{"formula": "SrSiO3", "sg": "#19", "case": "(001) slab", "xc": "DFT (r2SCAN)", "surface semilocal electron affinity [eV]": 0.59, "surface semilocal ionisation energy [eV]": 6.03}
{"formula": "BN", "sg": "Fmm2", "case": "(010) surface", "xc": "r2SCAN+rVV10", "surface semilocal electron affinity [eV]": 1.89, "surface semilocal ionisation energy [eV]": 5.85, "experimental value": "BN (cubic, F-43m): surface electron affinity = -0.3 eV"}